With PBEsol, we obtain for AlCsF6Hg [P312] a unit cell volume of 171.0 Å³ and a number of atoms in the cell of 9.

With PBEsol, we obtain for rubidium dichloroiodide (RbICl2) [P63/mmc] a unit cell volume of 366.7 Å³, a number of atoms in the cell of 8 and a volume per atom of 45.84 Å³.

Calculations on epsilon-iron monosilicide [P213] with SevenNet-0 (machine-learned potential) yield a volume of the conventional unit cell (8 atoms) of 88.05 Å³.

With PBEsol, we obtain for Sc2HfLi [P4/mmm] a unit-cell volume of 88.67 Å³ and a number of formula units Z of 1.

Calculations on InB3N4 [Pm] with PBEsol yield a conventional cell volume of 69.05 Å³ and a number of atoms in the cell of 8.

Calculations on Li4Te8TmY3 [R-3m] with r²SCAN+rVV10 yield a unit cell volume (hexagonal axes, 48 atoms) of 1356 Å³.

With r2SCAN, we obtain for CrO6PaY [P312] a volume of the conventional unit cell of 115.7 Å³ and a number of formula units Z of 1.

With rigid-ion Morse (force field), we obtain for germania (GeO2) [C2/m] a volume of the conventional unit cell of 178.2 Å³ and a number of formula units Z of 6.

Calculations on AlIn3N3P [P3m1] with CHGNet 0.3.0 (machine-learned potential) yield a unit cell volume (Z = 1) of 133.0 Å³ and a volume per atom of 16.62 Å³.

Calculations on SrCdZnO3 [Cc] with PBEsol yield a volume of the unit cell of 373.7 Å³ and a number of formula units Z of 4.

Calculations on Br4GaIn2Na [P2/m] with r2SCAN yield a conventional cell volume (8 atoms) of 259.0 Å³.

With PBEsol, we obtain for CuLuSe2 [R-3m] a unit cell volume (hexagonal axes, 12 atoms) of 321.3 Å³ and a volume per atom of 26.77 Å³.

With r²SCAN+D3(BJ)-ATM, we obtain for C13H10N4Se5 [C2] a volume of the unit cell (Z = 2) of 807.5 Å³ and a volume per atom of 12.62 Å³.

Calculations on Al2As2Ga2PSb [P1] with WC yield a conventional cell volume of 189.4 Å³ and a number of formula units Z of 1.

With PET-OMat-S (machine-learned potential), we obtain for C40 vanadium disilicide [P6422] a cell volume V (9 atoms) of 115.3 Å³.

With r2SCAN, we obtain for CsYSe3O8 [P-1] a unit cell volume (26 atoms) of 449.3 Å³.

Calculations on Al4AsNP2 [Pmm2] with PBEsol yield a unit cell volume (Z = 1) of 143.0 Å³ and a volume per atom of 17.87 Å³.

Calculations on Cu6NiRh4Ru [P-1] with PET-OMat-S (machine-learned potential) yield a unit cell volume (Z = 1) of 153.7 Å³.

With PBEsol, we obtain for RbTaO3 [Pm-3m] a unit cell volume (Z = 1) of 65.12 Å³.

With r²SCAN+rVV10, we obtain for K2NiS4V [Fddd] a cell volume V (64 atoms) of 1516 Å³ and a volume per atom of 23.69 Å³.

With r²SCAN+rVV10, we obtain for Br9In3Rb2 [P-3m1] a unit cell volume (14 atoms) of 453.3 Å³ and a volume per atom of 32.38 Å³.

Calculations on MoSi4Ta2Ti [Pmm2] with r2SCAN yield a unit cell volume of 122.2 Å³ and a number of atoms in the cell of 8.

With HSEsol, we obtain for α-manganese molybdate a volume of the conventional unit cell (Z = 8) of 671.0 Å³.

Calculations on Ho2NiMnO6 [P21/c] with r²SCAN+U yield a volume of the conventional unit cell (Z = 2) of 214.2 Å³.

Calculations on MgPbSe3Sn [Imm2] with revTPSS yield a volume of the unit cell of 308.9 Å³ and a number of formula units Z of 2.

With LC-ωPBE, we obtain for Eu2FeH6 [Fm-3m] a conventional cell volume (36 atoms) of 389.9 Å³.

With r²SCAN+rVV10, we obtain for CoFeNi6 [Fm-3m] a unit cell volume (32 atoms) of 340.4 Å³ and a volume per atom of 10.64 Å³.

With SevenNet-l3i5 (machine-learned potential), we obtain for Rb2MoHgF6 [Fm-3m] a cell volume (40 atoms) of 925.3 Å³.

Calculations on C3Ca2 [Pnnm] with Hartree-Fock yield a volume of the conventional unit cell of 186.3 Å³ and a number of atoms in the cell of 10.

With PET-OMat-S (machine-learned potential), we obtain for Ge2Ni3Pt [P-6m2] a unit cell volume of 78.99 Å³, a number of atoms in the cell of 6 and a volume per atom of 13.17 Å³.

Calculations on AlB2-type ZrB2 [P6/mmm] with r2SCAN yield a cell volume (Z = 1) of 30.85 Å³.

Calculations on BCT-zinc(II) oxide with r2SCAN yield a volume of the unit cell (Z = 4) of 98.75 Å³ and a volume per atom of 12.34 Å³.